| Crystal | Symmetry | System | Method | Result |
|---|---|---|---|---|
| Cd7S2Se3Te2 | R3m | - | PET-OMAD-S (machine-learned potential) | min. optical phonon freq. at Γ (imag. as negative) 16.08 1/cm |
| LuBa2PO6 | Fm-3m | +0.8% biaxial strain in the (001) plane | PBEsol | min. optical phonon freq. at Γ (imag. as negative) 132.7 1/cm; ε_∞ (isotropic average) 4.540; orientationally averaged refractive index in the long-wavelength limit 2.131; Δn (n_e − n_o) -0.002 |
| AlAg2MgBa | I-4m2 | - | HISS | min. optical phonon freq. at Γ (imag. as negative) 76.91 1/cm |
| Zr2Si3C4Ge | I-4m2 | - | PBEsol | min. optical phonon freq. at Γ (imag. as negative) 57.15 1/cm |
| Ba3SrAg4S6 | Cm | on the lattice of Ba3SrAg4Se6 | HSE06 | min. optical phonon freq. at Γ (imag. as negative) 20.14 1/cm |
| Cd4SSe2Te | I-42m | - | Stillinger-Weber (force field) | min. optical phonon freq. at Γ (imag. as negative) 93.04 1/cm |
| ZrHf2SiO8 | I-42m | - | PBEsol | min. optical phonon freq. at Γ (imag. as negative) 86.66 1/cm |
| Heusler TiRu2Sn | Fm-3m | - | LDA | min. optical phonon freq. at Γ (imag. as negative) 214.2 1/cm |